When In2 O6 Ti1 Zn1 in R3 is calculated with DFT (PBEsol), the lowest zone-centre optic mode frequency (negative when imaginary) is 95.53 cm^-1, the ε_∞ (isotropic average) is 5.443, the directionally averaged long-wavelength refractive index is 2.333 and the refractive index difference n_e − n_o is -0.135.
When MgScPt in Cmcm is calculated with r2SCAN meta-GGA, the lowest zone-centre optic mode frequency (negative when imaginary) is 71.89 cm^-1.
When Au1 Pt5 in P4/mmm is calculated with HSE12, the lowest zone-centre optic mode frequency (negative when imaginary) is 52.26 cm^-1.
When Br1 Hg1 Li1 S1 in P3m1 is calculated with PET-OMat-S (machine-learned potential), the lowest zone-centre optic mode frequency (negative when imaginary) is 37.06 cm^-1.
We ran PET-OMAD-S (machine-learned potential) on In5N2PAs2 in R3m (+0.8% biaxial strain in the (0001) plane) and found that its lowest zone-centre optic mode frequency (negative when imaginary) is 31.35 cm^-1.
We ran HSE06 hybrid DFT on K2 O4 W1 in I-42m and found that its lowest zone-centre optic mode frequency (negative when imaginary) is 74.77 cm^-1.
We ran r2SCAN meta-GGA on Ga1 P1 Sc2 in R-3m and found that its lowest zone-centre optic mode frequency (negative when imaginary) is 138.5 cm^-1.
We ran DFT (PBEsol) on Ba2BeN2 in I4/mmm and found that its lowest zone-centre optic mode frequency (negative when imaginary) is 66.23 cm^-1.
When Cu2 Ni1 O4 Si1 in P2/m is calculated with PBE0, the lowest zone-centre optic mode frequency (negative when imaginary) is 108.9 cm^-1.
When Al3 In1 N4 in P3m1 (at 8 GPa) is calculated with r2SCAN meta-GGA, the lowest zone-centre optic mode frequency (negative when imaginary) is 95.03 cm^-1, the orientation-averaged phonon thermal conductivity at 300 K is 110.3 W m-1 K-1, the lattice thermal conductivity perpendicular to the c axis at 300 K is 145.8 W m-1 K-1, the c-axis lattice thermal conductivity at 300 K is 39.32 W m-1 K-1 and the mean phonon thermal conductivity κ_ph at 300 K, excluding phonon-isotope scattering is 111.0 W m-1 K-1.
We ran r2SCAN meta-GGA on Mo2 Rh1 in Fd-3m and found that its lowest zone-centre optic mode frequency (negative when imaginary) is 73.32 cm^-1.
When Mg2 Ti1 in P6/mmm is calculated with EAM (force field), the lowest zone-centre optic mode frequency (negative when imaginary) is -93.48 cm^-1.